{"formula": "orthorhombic Ag2CdGeS2Se2", "sg": "Fmm2, orthorhombic", "xc": "PBEsol", "unit-cell volume [Å³]": 765.3, "number of atoms in the cell": 32}
{"formula": "cubic KF (potassium fluoride)", "sg": "Fm-3m, cubic", "xc": "PBEsol", "unit cell volume (8 atoms) [Å³]": 148.2, "volume per atom [Å³]": 18.53}